1. SrFeRhO$_6$ in P312: r2SCAN + spin-orbit coupling magnetocrystalline anisotropy coefficient -6.02 MJ/m³, magneto-crystalline anisotropy energy E$_{MCA}$ -2.2 meV per magnetic atom
2. Fe$_6$GaGe in P$\bar{6}$m2: r2SCAN + spin-orbit coupling magnetocrystalline anisotropy coefficient -1.19 MJ/m³, magneto-crystalline anisotropy energy E$_{MCA}$ -0.12 meV per magnetic atom, spin magnetisation 1.79 T
3. Ti$_4$CrIr$_3$ in P4/mmm: r2SCAN + spin-orbit coupling magnetocrystalline anisotropy coefficient 0.035 MJ/m³, magneto-crystalline anisotropy energy E$_{MCA}$ 0.025 meV per magnetic atom
4. NbMnPd$_4$ in C2/m: r2SCAN + spin-orbit coupling magnetocrystalline anisotropy coefficient 0.20 MJ/m³, magneto-crystalline anisotropy energy E$_{MCA}$ 0.12 meV per magnetic atom